| compound | space group | theory | result |
|---|---|---|---|
| Ca2OTe | P4/nmm | r2SCAN | electronic permittivity 5.12; ionic permittivity 8.13; refractive index 2.26; birefringence 0.111; reflectance below the gap 0.150; electronic polarisability 12.7 Å³ per formula unit |
| Ca4P2O(001)/Ga3PO7(11-20) | - | r2SCAN+rVV10 | work of separation 2.66 J/m²; shortest distance across 2.20 Å |